Calculated properties

Ag2 Ge1 S2 Se1 in Cmc21 by DFT-LDA (remark: doubtful: it includes the strain energy of another functional's geometry) -> heat of formation -0.22 eV atom⁻¹
C27H24FeN2 in P1 by r2SCAN+rVV10 -> heat of formation 0.01 eV atom⁻¹